First-principles data

DFT (PBEsol) predicts that HfZr3O8 [P-4m2, No. 115] has a unit cell volume of 132.5 Å³ and a number of formula units Z of 1.

B3LYP predicts that ordered Pb2MgSe2.5Te0.5 [P-3m1, No. 164] has a unit cell volume of 345.3 Å³ and a number of atoms in the cell of 12.

r2SCAN meta-GGA predicts that UMnAsN [P4/nmm, No. 129] has a unit cell volume (8 atoms) of 137.3 Å³ and a volume per atom of 17.16 Å³.

MEAM (force field) gives Fe2Ni [P-3m1, No. 164] a unit cell volume (Z = 1) of 34.82 Å³.

r²SCAN-L gives Zr3Mg [Pmmm, No. 47] a unit cell volume of 90.72 Å³ and a number of atoms in the cell of 4.

DFT (PBE) predicts that Sr2ZnN2 [I4/mmm, No. 139] has a unit cell volume (10 atoms) of 193.1 Å³.

SOGGA predicts that Y2PtAg [Amm2, No. 38] has a unit cell volume (8 atoms) of 177.8 Å³.

HSEsol gives chalcopyrite CuAlSe2 a unit cell volume of 340.2 Å³ and a number of atoms in the cell of 16.

RPBE gives GaInAsN [P3m1] a unit cell volume of 81.37 Å³, a number of atoms in the cell of 4 and a volume per atom of 20.34 Å³.

r2SCAN meta-GGA gives Ca2Al3GaB4O14 [R3] a unit cell volume (hexagonal axes, 72 atoms) of 955.1 Å³.

DFT (PBEsol) gives Ti4Co5Ir3 [Pm] a unit cell volume of 152.0 Å³ and a number of atoms in the cell of 12.

SevenNet-l3i5+D3(BJ) (machine-learned potential) gives Sc2GaAlO6 [Cm, No. 8] a unit cell volume of 216.0 Å³ and a number of formula units Z of 2.

PET-OMat-S (machine-learned potential) gives VW2Pd12 [I4/m, No. 87] a unit cell volume (Z = 2) of 450.7 Å³.

r²SCAN+rVV10 predicts that TlCu3O2 [P2, No. 3] has a unit cell volume of 188.6 Å³ and a number of formula units Z of 2.

DFT (PBEsol) gives HfRuB [P-62m] a unit cell volume of 114.2 Å³ and a number of atoms in the cell of 9.

HSE06 hybrid DFT gives ScHfN [P-6m2, No. 187] a unit cell volume (6 atoms) of 92.80 Å³ and a volume per atom of 15.47 Å³.

PBE+D3(BJ) predicts that wurtzite CdS [P63mc] has a unit cell volume (Z = 2) of 100.9 Å³.

SOGGA predicts that RuNi [Pmmn, No. 59] has a unit cell volume (Z = 2) of 47.40 Å³.

DFT (PBEsol) gives Fe7Co [Fmmm, No. 69] (remark: doubtful) a unit cell volume of 323.8 Å³, a number of formula units Z of 4 and a volume per atom of 10.12 Å³.

DFT (PBE) predicts that HfGeSi2O8 [Pm, No. 6] has a unit cell volume of 115.1 Å³ and a number of atoms in the cell of 12.

PBE+D3(BJ) predicts that BiSb3Te6 [Cm, No. 8] has a unit cell volume of 626.1 Å³ and a number of atoms in the cell of 20.

PW91 gives Ag [Fm-3m] a unit cell volume (4 atoms) of 72.17 Å³.

optB88-vdW gives Hf2Ir2BiSb [P-4m2] a unit cell volume of 132.6 Å³ and a number of atoms in the cell of 6.

DFT (PBEsol) predicts that skutterudite CeRu4Sb12 has a unit cell volume of 791.1 Å³ and a number of atoms in the cell of 34.